First-principles data

| Formula | Space group | Functional | Result |
|---|---|---|---|
| trigonal Hf₅ZrN₆ | P3̄m1, no. 164 | DFT-r2SCAN | cell volume V 141.8 Å³; number of formula units Z 1; volume per atom 11.82 Å³ |
| NaYVO4 | P-421m | DFT-HSE06 | volume of the unit cell (28 atoms) 336.8 Å³ |
| orthorhombic FeNi₂ | Cmmm, no. 65 | DFT (LDA) | volume of the conventional unit cell 123.5 Å³; number of atoms in the cell 12 |
| SrY | P-3m1 | DFT-r2SCAN | cell volume V (Z = 2) 168.3 Å³; volume per atom 42.07 Å³ |
| hexagonal AlS | P6₃/mmc, no. 194 | r2SCAN+rVV10 | unit-cell volume 174.8 Å³; number of atoms in the cell 8 |
| HgF2 | Fm-3m | DFT-HSE06 | volume of the unit cell (12 atoms) 172.4 Å³ |
| Ni3Pt5Pd6Al2 | C2 | DFT-r2SCAN | volume of the unit cell (32 atoms) 451.3 Å³ |
| monoclinic Ra₃RhO₆ | C2/m, no. 12 | DFT-r2SCAN | cell volume (Z = 2) 355.8 Å³ |
| cubic In₃Pb | Pm3̄m, no. 221 | DFT-r2SCAN | unit cell volume 110.8 Å³; number of formula units Z 1 |
| tetragonal La₂YGa | P4/mmm, no. 123 | SCAN+rVV10 | unit cell volume 112.6 Å³; number of atoms in the cell 4 |
| trigonal PbGe₁₃Si₂ | P3m1, no. 156 | DFT-r2SCAN | unit cell volume 375.2 Å³; number of atoms in the cell 16; volume per atom 23.45 Å³ |
| orthorhombic LaCoGe₂Si | Fmm2, no. 42 | DFT-HSE06 | cell volume V 354.2 Å³; number of formula units Z 4 |